Simulation summary

According to a learned potential, 76.5SiO<sub>2</sub>-16.7Y<sub>2</sub>O<sub>3</sub>-6.8Ta<sub>2</sub>O<sub>5</sub> glass (mol%) has a specific mass of 3.650 g/cc, a number of atoms per unit volume of 69.793 atoms/nm³ and a coordination number averaged over all cations of 4.808.